r2SCAN+DMFT at 600 K with a fixed double counting gives 2H-VS₂ (P6₃/mmc) (double counting: fixed, bands: r2scan, kelvin: 600) a magnetic-ion contribution to the states at the poorer edge of the DMFT gap (0 if there is no gap or a wide band sets it) of 0.00 % and an electronic heat capacity coefficient by DMFT of 10.8 mJ/(mol K²).
r2SCAN gives Ba₁₂Sr₃Ca (P4/mmm) an E_hull of 11 meV/atom, an atomisation energy per atom of 2.00 eV atom⁻¹, a D(E_F) of 0.84 per eV per atom, a bare Sommerfeld coefficient of 31.8 mJ/(mol K²) and a crystal density of 3.17 g/cm³.
r2SCAN predicts that Pd₈SnSb₂ (Cm) has an E_hull of 32 meV/atom, an atomisation energy per atom of 4.18 eV atom⁻¹, a D(E_F) of 0.37 per eV per atom, a bare Sommerfeld coefficient of 9.5 mJ/(mol K²), a crystal density of 10.87 g/cm³ and a ΔH_f (incl. SOC) of -0.429 eV atom⁻¹.
PBEsol+DMFT predicts that WCo₅ (Amm2) (in the unit cell of WIr₅) has an electronic specific-heat coefficient γ of 169.50 mJ/(mol K²).
r2SCAN+rVV10 gives CsMnPaSe₃ (Cmcm) an E_hull of 6 meV/atom, an atomisation energy per atom of 4.61 eV atom⁻¹, a D(E_F) of 0.13 per eV per atom, a bare Sommerfeld coefficient of 1.86 mJ/(mol K²), a crystal density of 6.03 g/cm³ and a ΔH_f (incl. SOC) of -1.410 eV atom⁻¹.
r2SCAN predicts that HfIrSn (P6̄2m) has an E_hull of 43 meV/atom, an atomisation energy per atom of 6.33 eV atom⁻¹, a D(E_F) of 0.17 per eV per atom, a bare Sommerfeld coefficient of 1.20 mJ/(mol K²), a crystal density of 14.28 g/cm³ and a ΔH_f (incl. SOC) of -0.750 eV atom⁻¹.
r2SCAN predicts that Sc3HfZr4 (Pmn21) has an atomisation energy per atom of 5.14 eV atom⁻¹, a D(E_F) of 1.07 per eV per atom, a bare Sommerfeld coefficient of 20.24 mJ/(mol K²), a crystal density of 5.96 g/cm³ and a ΔH_f (incl. SOC) of 0.006 eV atom⁻¹.
r2SCAN predicts that Ca3Au2Al9 (Immm) has an E_hull of 66 meV/atom, an atomisation energy per atom of 3.65 eV atom⁻¹, a D(E_F) of 0.34 per eV per atom, a bare Sommerfeld coefficient of 11.2 mJ/(mol K²), a crystal density of 4.52 g/cm³ and a ΔH_f (incl. SOC) of -0.416 eV atom⁻¹.
r2SCAN gives ScHf₄Zr₃N₈ (R3̄m) an E_hull of 37 meV/atom, an atomisation energy per atom of 7.27 eV atom⁻¹, a D(E_F) of 0.30 per eV per atom, a bare Sommerfeld coefficient of 11.5 mJ/(mol K²), a crystal density of 10.12 g/cm³ and a ΔH_f (incl. SOC) of -1.965 eV atom⁻¹.
r2SCAN+rVV10 predicts that La₂NiBi₄ (P4̄m2) has an E_hull of 9 meV/atom, an atomisation energy per atom of 4.12 eV atom⁻¹, a D(E_F) of 0.51 per eV per atom, a bare Sommerfeld coefficient of 8.40 mJ/(mol K²), a crystal density of 9.52 g/cm³ and a ΔH_f (incl. SOC) of -0.751 eV atom⁻¹.
r2SCAN predicts that LuPa2O6 (Immm) has an E_hull of 0.0 meV/atom, an atomisation energy per atom of 7.73 eV atom⁻¹, a D(E_F) of 0.33 per eV per atom, a bare Sommerfeld coefficient of 7.11 mJ/(mol K²), a crystal density of 10.44 g/cm³ and a ΔH_f (incl. SOC) of -3.955 eV atom⁻¹.
r2SCAN gives Ti₂RhAl (I4/mmm) an E_hull of 64 meV/atom, an atomisation energy per atom of 5.27 eV atom⁻¹, a D(E_F) of 0.50 per eV per atom, a bare Sommerfeld coefficient of 4.68 mJ/(mol K²) and a crystal density of 6.12 g/cm³.
PBEsol+DMFT gives TaCo₄Si₅ (P4/mmm) an electronic specific-heat coefficient γ of 19.41 mJ/(mol K²).
PBEsol+DMFT predicts that Hf₂MoSb (P4/mmm) has an electronic specific-heat coefficient γ of 7.048 mJ/(mol K²).
PBEsol gives MgTi₂Sn (P4/mmm) a frequency of the lowest Γ-point optical mode (negative values denote imaginary frequencies) of 168.9 cm-1, a direction-averaged CLTE at 300 K of 11.48 ppm/K, a thermodynamic Grüneisen parameter γ_th at 300 K of 1.552, a molar heat capacity at constant pressure and 300 K of 96.84 J/(mol K) and an entropy at 298.15 K of 122.64 J/(mol K).
r2SCAN+rVV10 predicts that La₆GeAs₂Se₃ (C2/m) has an E_hull of 6 meV/atom, an atomisation energy per atom of 5.62 eV atom⁻¹, a D(E_F) of 0.33 per eV per atom, a bare Sommerfeld coefficient of 9.4 mJ/(mol K²) and a crystal density of 6.15 g/cm³.
r2SCAN predicts that Au₃Si (Pmmn) has an E_hull of 62 meV/atom, an atomisation energy per atom of 3.69 eV atom⁻¹, a D(E_F) of 0.26 per eV per atom, a bare Sommerfeld coefficient of 2.44 mJ/(mol K²), a crystal density of 14.57 g/cm³ and a ΔH_f (incl. SOC) of 0.029 eV atom⁻¹.
r2SCAN predicts that Zr₃O (P6₃22) has a heat capacity at constant volume (50 K) of 19.2 J/(mol K), a heat capacity at constant volume (100 K) of 50.8 J/(mol K), a heat capacity at constant volume (200 K) of 78.8 J/(mol K), a heat capacity at constant volume (298 K) of 88.8 J/(mol K), a heat capacity at constant volume (600 K) of 96.8 J/(mol K) and a heat capacity at constant volume (1000 K) of 98.8 J/(mol K).
r2SCAN gives Mg₃ZnSn₃ (Cmmm) an E_hull of 151 meV/atom, an atomisation energy per atom of 2.36 eV atom⁻¹, a D(E_F) of 0.37 per eV per atom, a bare Sommerfeld coefficient of 6.09 mJ/(mol K²), a crystal density of 5.02 g/cm³ and a ΔH_f (incl. SOC) of -0.023 eV atom⁻¹.
r2SCAN predicts that Ni₂ZrGe (P6₃/mmc) has an E_hull of 32 meV/atom, an atomisation energy per atom of 5.36 eV atom⁻¹, a D(E_F) of 0.64 per eV per atom, a bare Sommerfeld coefficient of 6.08 mJ/(mol K²) and a crystal density of 8.20 g/cm³.
r2SCAN predicts that ScRhPdZn (F4̄3m) has an E_hull of 7 meV/atom, an atomisation energy per atom of 4.59 eV atom⁻¹, a D(E_F) of 0.45 per eV per atom, a bare Sommerfeld coefficient of 4.20 mJ/(mol K²) and a crystal density of 8.76 g/cm³.
r2SCAN predicts that Y₃Mg₃Pd₂Zn (P6̄2m) has an E_hull of 15 meV/atom, an atomisation energy per atom of 3.57 eV atom⁻¹, a D(E_F) of 0.77 per eV per atom, a bare Sommerfeld coefficient of 16.38 mJ/(mol K²) and a crystal density of 5.21 g/cm³.
r2SCAN predicts that Fe2Ni3Pt3 (Pmmm) has an E_hull of 8 meV/atom, an atomisation energy per atom of 5.31 eV atom⁻¹, a D(E_F) of 0.56 per eV per atom, a bare Sommerfeld coefficient of 10.48 mJ/(mol K²), a crystal density of 14.04 g/cm³ and a ΔH_f (incl. SOC) of -0.257 eV atom⁻¹.
r2SCAN gives Mn₂C (Pbcn) an E_hull of 25 meV/atom, an atomisation energy per atom of 4.74 eV atom⁻¹, a D(E_F) of 0.52 per eV per atom, a bare Sommerfeld coefficient of 3.66 mJ/(mol K²) and a crystal density of 6.43 g/cm³.